FeNi15Sb4 in P4/mmm, tetragonal; r2SCAN; energy above the ground-state hull 41 meV/atom; cohesive energy per atom 4.32 eV/atom; D(EF) 0.88 per eV per atom; unrenormalized Sommerfeld coefficient γ0 41.6 mJ/(mol K²); density ρ 9.65 g/cc; formation energy per atom including spin-orbit coupling -0.085 eV/atom